DFT results

Task: estimate the HSEsol result for SrZrSe₃ (space group No. 62).
Answer: unit cell volume 502.4 Å³ and number of atoms in the cell 20

Q: What does SevenNet-0 (machine-learned potential) give for NbCo₆Ti₅ (space group No. 65)?
A: The unit cell volume (Z = 2) is 323.7 Å³.

Q: What does r²SCAN+U give for Ba₄CaCu₂Fe₄F₂₈ (space group No. 5)?
A: The unit cell volume is 1087 Å³, the number of formula units Z is 2 and the volume per atom is 13.94 Å³.

Task: estimate the GGA-PBE result for α-InI₃O₉.
Answer: unit cell volume (26 atoms) 446.3 Å³ and volume per atom 17.17 Å³

Task: estimate the r²SCAN+rVV10 result for TiVSe₂I₂ (space group No. 44).
Answer: unit cell volume (24 atoms) 633.4 Å³

Q: What does LDA+U give for TiSiO4 (space group P63mc) (remark: doubtful: the cell's symmetry or starting geometry may have kept it from a lower structure)?
A: The unit cell volume (Z = 2) is 246.9 Å³.

Q: What does r²SCAN give for SnSe (space group No. 12)?
A: The unit cell volume (16 atoms) is 457.6 Å³ and the volume per atom is 28.60 Å³.

Task: estimate the r²SCAN result for Cu₂NiGe (space group No. 59).
Answer: unit cell volume 94.72 Å³ and number of formula units Z 2

Task: estimate the r²SCAN result for Ti₂AuBe₂ (space group No. 127).
Answer: unit cell volume (10 atoms) 131.8 Å³ and volume per atom 13.18 Å³

Task: estimate the LDA result for FeB-type HfSi.
Answer: unit cell volume 130.9 Å³ and number of formula units Z 4

Q: What does r²SCAN give for ThSe₂ (space group No. 129)?
A: The unit cell volume is 158.3 Å³ and the number of atoms in the cell is 6.

Task: estimate the MACE-MPA-0 (machine-learned potential) result for Y3Ni2MnAl3 (space group P-62m).
Answer: unit cell volume 171.1 Å³ and number of formula units Z 1

Task: estimate the MACE-MPA-0 (machine-learned potential) result for Rb₂CuVCl₆ (space group No. 164).
Answer: unit cell volume (10 atoms) 266.4 Å³ and volume per atom 26.64 Å³

Q: What does HSE give for Sc2AsN (space group P4/mmm)?
A: The unit cell volume is 64.46 Å³, the number of formula units Z is 1 and the volume per atom is 16.12 Å³.

Task: estimate the r²SCAN result for Lu₂ZnGe₂ (space group No. 71).
Answer: unit cell volume (10 atoms) 198.1 Å³

Task: estimate the r²SCAN result for cubic Laves phase SrAl₂.
Answer: unit cell volume 564.5 Å³, number of formula units Z 8 and volume per atom 23.52 Å³